Computed values

crystal	space group	method	absolute value of the nuclear quadrupole coupling constant of germanium [MHz]	max. NQR freq. (Ge) [MHz]	principal EFG component V_zz at the N site [×10²¹ V/m²]	N-site field-gradient asymmetry parameter	absolute value of the nuclear quadrupole coupling constant of nitrogen [MHz]	max. NQR freq. (N) [MHz]
SrPdGeN	P4/nmm	r2SCAN	70.0	11.7	1.17	0.00	0.577	0.433